orthorhombic cesium metavanadate in Pbcm, #57 (temperature: 300) was studied in Boltzmann equation in r²SCAN, where its average lattice thermal conductivity at room temperature (r2SCAN) equals 0.93 W/m·K, its 300 K lattice thermal conductivity (LTC) in the lowest-κ direction from r2SCAN Boltzmann transport calculations equals 0.46 W/m·K, its r2SCAN Boltzmann-transport lattice thermal conductivity anisotropy (highest/lowest direction) at room temperature equals 3.69, its mean relative phonon linewidth at room temperature (BTE, r2SCAN) equals 8.00 % and its relative coherence contribution to the lattice thermal conductivity at room temperature (BTE, r2SCAN) equals 22.00 %.